Crystal & Space group & Functional & Remark & Result \\
\hline
monoclinic Ge$_2$HfSe$_2$Te$_2$ & No. 12 & rev-vdW-DF2 & - & unit cell volume (Z = 2) 395.4 Å³ \\
trigonal Ti$_3$CdTlB$_4$ & No. 156 & r²SCAN & - & volume of the unit cell (9 atoms) 112.9 Å³ \\
cubic MgRh$_2$Cu & No. 225 & GGA-PBE & - & unit-cell volume 225.1 Å³; number of formula units Z 4 \\
hexagonal lithium nickel borate & No. 174 & r2SCAN+U & - & unit cell volume 167.2 Å³; number of atoms in the cell 18 \\
trigonal silicon carbide & No. 156 & PET-MAD-S 1.6 (machine-learned potential) & - & unit cell volume 103.5 Å³; number of atoms in the cell 10; volume per atom 10.35 Å³ \\
hexagonal Nb$_2$SiC & No. 194 & rVV10 & - & volume of the conventional unit cell 113.9 Å³; number of formula units Z 2 \\
trigonal AlYO$_3$ & No. 156 & MACE-MPA-0 (machine-learned potential) & doubtful: it relaxed to a cell whose proportions differ from the given one's by over 8% & volume of the unit cell 65.42 Å³; number of atoms in the cell 5 \\
Y4PNS2 & P2/m & rev-vdW-DF2 & - & unit-cell volume 157.6 Å³; number of atoms in the cell 8 \\
tetragonal MgMnGaO$_4$ & No. 91 & r2SCAN+U & - & cell volume (28 atoms) 289.8 Å³ \\
rhombohedral Sc$_2$IrPt$_3$ & No. 166 & PET-OMat-S (machine-learned potential) & - & unit cell volume (hexagonal axes, 18 atoms) 314.1 Å³ \\
cubic manganese & No. 225 & MACE-MPA-0 (machine-learned potential) & - & unit cell volume (4 atoms) 45.13 Å³ \\
rhombohedral La$_2$RuTe & No. 166 & PET-OMat-S (machine-learned potential) & - & volume of the unit cell (hexagonal axes) 361.9 Å³; number of formula units Z 3 \\
1T-titanium diselenide & - & r2SCAN+D3(BJ) & - & volume of the unit cell 65.32 Å³; number of formula units Z 1 \\
trigonal Tl$_2$CO & No. 156 & MACE-MPA-0 (machine-learned potential) & - & cell volume V 75.38 Å³; number of atoms in the cell 4 \\
K4MgTe3O12 & R-3m & r²SCAN & - & volume of the conventional unit cell (hexagonal axes) 816.6 Å³; number of atoms in the cell 60; volume per atom 13.61 Å³ \\
β-lead dioxide & - & optB88-vdW & - & volume of the conventional unit cell 91.74 Å³; number of formula units Z 2 \\
monoclinic Sr$_2$CdO$_3$ & No. 15 & r²SCAN & - & cell volume 815.0 Å³; number of formula units Z 8; volume per atom 16.98 Å³ \\
monoclinic BiTe$_2$ & No. 12 & r2SCAN+rVV10 & - & unit cell volume 398.5 Å³; number of formula units Z 4; volume per atom 33.21 Å³ \\
orthorhombic ScTi$_2$In & No. 63 & r²SCAN & - & unit cell volume (Z = 4) 323.8 Å³ \\
MnFe8Pd2Ni & Pmm2 & HSE & doubtful: the cell isn't fully relaxed & cell volume 160.4 Å³; number of formula units Z 1; volume per atom 13.37 Å³ \\
millerite (nickel(II) sulfide) & - & PET-OMAD-S (machine-learned potential) & - & volume of the conventional unit cell (hexagonal axes, Z = 9) 237.4 Å³ \\
C28H26N4NiO10 & P-1 & r2SCAN+rVV10 & - & unit cell volume (Z = 1) 665.2 Å³; volume per atom 9.640 Å³ \\
trigonal CaAl$_2$Ge$_2$O$_8$ & No. 147 & PET-OMat-S (machine-learned potential) & - & conventional cell volume (Z = 1) 184.3 Å³ \\
monoclinic ordered RuAl$_{1.75}$In$_{1.25}$ & No. 8 & r²SCAN & - & unit cell volume (32 atoms) 611.5 Å³ \\
orthorhombic CsSrAsS$_4$ & No. 62 & r2SCAN+rVV10 & - & conventional cell volume 818.2 Å³; number of atoms in the cell 28; volume per atom 29.22 Å³ \\
cubic BaSrPdBi & No. 216 & r2SCAN+rVV10 & - & conventional cell volume 510.6 Å³; number of atoms in the cell 16 \\
orthorhombic CdSn$_2$O$_5$ & No. 63 & MACE-MPA-0 (machine-learned potential) & - & unit-cell volume 468.2 Å³; number of formula units Z 4; volume per atom 14.63 Å³ \\
monoclinic ordered Y$_2$Al$_{0.5}$Ga$_{0.5}$Si$_2$ & No. 12 & PET-OMAD-S (machine-learned potential) & - & volume of the conventional unit cell (20 atoms) 396.3 Å³ \\
cubic HfCo$_2$ & No. 227 & LDA & - & cell volume 299.8 Å³; number of formula units Z 8 \\
cubic BaZn & No. 221 & r²SCAN & - & volume of the unit cell 67.90 Å³; number of formula units Z 1; volume per atom 33.95 Å³ \\
CsLaTi2S6 & P-6m2 & PET-OMat-S (machine-learned potential) & - & unit cell volume (Z = 1) 224.5 Å³ \\
monoclinic W$_6$AlGa$_2$C$_3$ & No. 8 & HSEsol & - & cell volume (Z = 2) 305.2 Å³ \\